BaZn2Si2 [I4/mmm], (101) surface, ending in half a plane of Ba over Zn by DFT-r2SCAN -> surface energy 0.84 J m⁻²
NbS₄Sc [C2/m, No. 12] by HSE06+SOC -> intrinsic Seebeck coefficient along the least conductive principal axis at 300 K -13 μV/K, intrinsic Seebeck coefficient along the least conductive principal axis at 600 K 250 μV/K, intrinsic Seebeck coefficient along the least conductive principal axis at 900 K 320 μV/K
KMgNpTe₃ [P2₁/m, No. 11] by r2SCAN+rVV10 -> cohesion energy 3.78 eV atom⁻¹, crystal density 5.16 g/cm3, formation energy per atom including spin-orbit coupling -1.183 eV atom⁻¹
Cu₃Ga₃Se₈Si [P-4, No. 81] by DFT-r2SCAN (remark: without LO-TO splitting) -> ω_max(Γ) 417 cm^-1
AgLuO [P4/nmm, No. 129] by DFT-HSE06 -> formation enthalpy -2.08 eV atom⁻¹
NaFeCr2O8 [C2/m] by r2SCAN+U -> electron effective mass along [010] 1.2 m_e, effective mass of electrons at an angle of 6° to the normal of the (100) plane 12 m_e
C₅H₆O₂ [P2₁/c, No. 14], at a pressure of 1.5 GPa by rVV10 (remark: doubtful: the cell isn't fully relaxed; without LO-TO splitting) -> ω_max(Γ) 3144 cm^-1
BaCaOSb₂Sr₂ [I4mm, No. 107] by r2SCAN+rVV10 (remark: without LO-TO splitting) -> ω_max(Γ) 302 cm^-1
Y3Co7Ni2 [R-3m] by DFT-r2SCAN -> volume scaling exponent of the magnetic moment 1.13, bulk modulus −V(∂P/∂V) 126 GPa
HgPdCl6 [P-31c] by r2SCAN+rVV10 -> V_zz at the Cl nucleus 24.3 ×10²¹ V/m², EFG asymmetry parameter η at the Cl site 0.60, unsigned quadrupole coupling constant (QCC) of Cl 48.1 MHz, max. NQR freq. (Cl) 25.4 MHz
CuGe₄Hf₂ [Cmcm, No. 63], (041) surface by r2SCAN+rVV10 -> work function φ 4.87 eV
BaIr2Tl5 [Immm] by BEEF-vdW -> density of states within about 0.2 eV of the Fermi energy 0.503 states/eV per atom